Calculations on V2Mo3Cr intermetallic in No. 65 with r2SCAN yield a volume-normalised absorption cross-section of a small spherical particle in water over 400–700 nm of 9.3 μm²/μm³ and a volume-normalised absorption cross-section of a small spherical particle in water over 700–1350 nm of 3.8 μm²/μm³.
With r²SCAN+rVV10, we obtain for melt-quenched amorphous gallium-tellurium-selenium (17 at.% Ga, 77 at.% Te and 6 at.% Se) (remark: a learned potential made the glass) a c_v (harmonic, 500 K) of 0.215 J/(g K) and a c_v (harmonic, 600 K) of 0.216 J/(g K).
Calculations on FeS (iron sulfide) in No. 129 (uniaxial strain ε = +2% along [100]) with LDA (remark: without LO-TO splitting) yield a maximum zone-center phonon frequency (no LO-TO splitting) of 438 cm-1.
With r²SCAN+rVV10 with HSE06 band edges, we obtain for a substitutional Li impurity at the Mg site (Li_Mg) in Mg4Te3S in No. 31 (4b site (0.23, 0.68, 0.0), under growth conditions most favorable to the defect) (remark: further charges may be stable) a formation energy in the 0 charge state with the Fermi level at the valence band maximum of 0.97 eV and a formation energy in the -1 charge state with the Fermi level at the valence band maximum of 1.91 eV.
With r²SCAN+U, we obtain for YNi2SbO6 in No. 146 (evaluated at temperature T = 600 K) a 50% thermal conductivity accumulation frequency of 66 cm-1 and a 90% thermal conductivity accumulation frequency of 143 cm-1.
With r²SCAN-L, we obtain for SnSe (tin selenide) in No. 194 a calculated energy band gap of 0.00 eV. In the lab, SnSe (phase not stated) shows a band gap of 0.9 eV (indirect, bulk).
With r2SCAN, we obtain for Rb2TlErF6 (rubidium thallium erbium fluoride) in No. 14 a first-neighbor distance r(Er–F) of 2.15 Å, a first-neighbor distance r(Tl–F) of 2.70 Å and a first-neighbor distance r(Rb–F) of 2.79 Å.
With PBEsol, we obtain for a sheet of HfZrS2Te2 (+0.5% uniaxial strain in its plane, at right angles to a shortest lattice vector) an electron work function of 5.08 eV.
With r2SCAN, we obtain for huntite-type YbAl3(BO3)4 a net magnetic moment μ of 0.05 μB/atom.
With r2SCAN, we obtain for Er2Mg3Ru intermetallic in No. 123 a dimensionless electron–phonon coupling (EPC) strength λ of 0.22, a Σλ_ν/λ for the three lowest phonon branches (ν = 1–3) of 21 %, a superconducting transition temperature neglecting 4f magnetic moments of 0.00 K, an anisotropic superconducting T_c neglecting 4f magnetic moments of 0.00 K, a γ (with electron-phonon mass enhancement) of 7.0 mJ/(K² mol of formula units) and a spin-summed density of states at the Fermi energy of 0.40 per eV per atom.
With HSE06+SOC, we obtain for holes in rock-salt BaS in Fm-3m a thermoelectric power at 900 K and a carrier density of 1e+18 cm⁻³ of 827 μV K⁻¹, a thermoelectric power at 900 K and a carrier density of 1e+19 cm⁻³ of 628 μV K⁻¹, a thermoelectric power at 900 K and a carrier density of 1e+20 cm⁻³ of 432 μV K⁻¹ and a thermoelectric power at 900 K and a carrier density of 1e+21 cm⁻³ of 244 μV K⁻¹.
With r2SCAN, we obtain for Ca3Mg2In2 intermetallic in No. 71 an ε′(633 nm) of -13 and an ε″(633 nm) of 16.
Calculations on electrons in Er2Mo2C3 in C2/m with r²SCAN+SOC (remark: The undoped crystal's own electrons and holes change the coefficient by 10 μV/K or more up to 10²⁰ per cm³ at 300 K, up to 10²¹ at 600 K and up to 10²¹ at 900 K, and the second set's often at heavier doping and lower temperature too. Those values hang on the overlap, and on giving electrons and holes the same relaxation time. r2SCAN can close a real gap) yield a (S²σ/τ)_max at room temperature of 3.1 ×10¹⁰ W/(m K² s), a (S²σ/τ)_max at T = 600 K of 6.3 ×10¹⁰ W/(m K² s) and a (S²σ/τ)_max at T = 900 K of 6.7 ×10¹⁰ W/(m K² s).
With r²SCAN+SOC, we obtain for holes in Zn3GeF8 in No. 8 a thermoelectric power at 600 K and a carrier density of 1e+18 cm⁻³ of 733 μV K⁻¹, a thermoelectric power at 600 K and a carrier density of 1e+19 cm⁻³ of 535 μV K⁻¹, a thermoelectric power at 600 K and a carrier density of 1e+20 cm⁻³ of 336 μV K⁻¹ and a thermoelectric power at 600 K and a carrier density of 1e+21 cm⁻³ of 138 μV K⁻¹.
With r²SCAN with HSE06 band edges, we obtain for a substitutional Mg impurity at the La site (Mg_La) in La2NBr2F in No. 72 a ZPL energy for electron capture by the 0 charge state of 2.79 eV, an E_rel (e⁻ capture at q = 0) of 0.86 eV, a mean phonon energy ħω for electron capture at q = 0 of 48 meV, a lower bound on the Huang–Rhys factor S for electron capture in charge state 0 of 17.9, a classical barrier for nonradiative electron capture in the 0 charge state of 1.09 eV and a PL peak position for radiative electron capture by the 0 charge state of 1.93 eV.
Calculations on Ca4GeBr4 in No. 12 with r²SCAN+rVV10 yield a cell volume per atom of 30.1 Å³ per atom.
With r2SCAN, we obtain for PtZn2Al intermetallic in No. 194 (remark: metallic, and in good metals electrons carry most of the heat) an electronic heat conductivity λ_e at room temperature by the Wiedemann–Franz–Lorenz law of 79 W/mK, a ratio of bulk to shear moduli (K/G) of 2.52, a longitudinal wave speed c_L of 4.69 km/s, a transverse sound velocity of 2.39 km/s, an average sound velocity of 2.68 km/s, a Debye temperature of 320 K and a κ_L,min of 0.85 W/mK.
Calculations on a (1 1 0) slab of Co3In2O8 (cobalt indium oxide) in No. 12 (14.8 Å thick) with r2SCAN yield an electron work function of 5.39 eV.
Calculations on electron carriers in Li5NbO5 (lithium niobium oxide) in No. 12 with HSE06+SOC yield a (S²σ/τ)_max at room temperature of 17 ×10¹⁰ W/(m K² s), a (S²σ/τ)_max at T = 600 K of 43 ×10¹⁰ W/(m K² s) and a (S²σ/τ)_max at T = 900 K of 65 ×10¹⁰ W/(m K² s).
With r²SCAN+rVV10 with HSE06 band edges, we obtain for Imm2 Cu2GeTe3(010) on Pa-3 PtP2(100) (remark: this method failed a lab check: a barrier's change between two metals on one substrate) a Schottky barrier Φ_n of 0.98 eV and a Schottky barrier Φ_p of 0.78 eV.
With r2SCAN, we obtain for a (0 0 1) slab of CaIn2Ir4Ge4 (calcium indium iridium germanide) in No. 121 (13.1 Å thick) a density of electronic states g(E) within roughly 0.2 eV on either side of the Fermi level of 0.409 states/eV per atom.
Calculations on HfGeSe in No. 129 with r²SCAN+SOC (remark: The undoped crystal's own electrons and holes change the coefficient by 10 μV/K or more up to 10²⁰ per cm³ at 300 K, up to 10²¹ at 600 K and up to 10²¹ at 900 K, and the second set's often at heavier doping and lower temperature too. Those values hang on the overlap, and on giving electrons and holes the same relaxation time. r2SCAN can close a real gap. HSE06 gives these bands no gap) yield a thermoelectric power of the undoped crystal at 600 K with density-of-states scattering of 29 μV K⁻¹ and a thermoelectric power of the undoped crystal at 900 K with density-of-states scattering of 44 μV K⁻¹.
Calculations on InGaPSb in No. 25 (biaxially strained by +2% in the (100) plane) with MS0 yield a cell volume per atom of 28.1 Å³ per atom.
Calculations on Mg2Al3CrS8 in R-3m with r2SCAN yield an electron mass m* in the basal (ab) plane of 1.2 m_0 and an effective electron mass in the c direction of 1.7 m_0.
With r2SCAN, we obtain for Ta2Rh4Zn3 intermetallic in No. 12 an ε′(633 nm) of 9.0 and an ε″(633 nm) of 25.
With r2SCAN, we obtain for Pb3Cd3(BO3)4 in P63/m (remark: without LO-TO splitting) a maximum zone-center phonon frequency (no LO-TO splitting) of 1341 cm-1.
With HSE06+SOC, we obtain for electron carriers in La6BO6N3 in No. 63 a thermoelectric power at 900 K and a carrier density of 1e+18 cm⁻³ of -584 μV K⁻¹, a thermoelectric power at 900 K and a carrier density of 1e+19 cm⁻³ of -385 μV K⁻¹ and a thermoelectric power at 900 K and a carrier density of 1e+20 cm⁻³ of -190 μV K⁻¹.
Calculations on electron carriers in CdZnTeSe in No. 24 with r²SCAN+SOC yield a (S²σ/τ)_max at room temperature of 1.3 ×10¹⁰ W/(m K² s), a (S²σ/τ)_max at T = 600 K of 3.4 ×10¹⁰ W/(m K² s) and a (S²σ/τ)_max at T = 900 K of 6.3 ×10¹⁰ W/(m K² s).
With r²SCAN with HSE06 band edges, we obtain for a substitutional Ga impurity at the Sn site (Ga_Sn) in cubic SnO2 in No. 205 a ZPL energy for electron capture by the 0 charge state of 1.57 eV, an E_rel (e⁻ capture at q = 0) of 1.02 eV, a mean phonon energy ħω for electron capture at q = 0 of 51 meV, a lower bound on the Huang–Rhys factor S for electron capture in charge state 0 of 20.1 and a classical barrier for nonradiative electron capture in the 0 charge state of 0.08 eV.
Calculations on Ca2Ag5Zn12 intermetallic in No. 166 with r2SCAN yield a volume-normalised absorption cross-section of a small spherical particle in water over 400–700 nm of 17 μm²/μm³ and a volume-normalised absorption cross-section of a small spherical particle in water over 700–1350 nm of 2.2 μm²/μm³.
Calculations on monoclinic HfZrO4 (001) [ferroelectric hafnia (100)] with a rhombohedral BaNiF6 (10-10) overlayer with r²SCAN+rVV10 yield a W_sep of 1.25 J/m^2, a shortest interatomic distance across the interface of 1.82 Å and an interfacial dipole energy of -0.55 eV.
With r2SCAN, we obtain for Ir2PdSn4 in R-3m an average Bader charge of Ir of -1.21 e, an average Bader charge of Pd of -0.53 e and an average Bader charge of Sn of 0.74 e.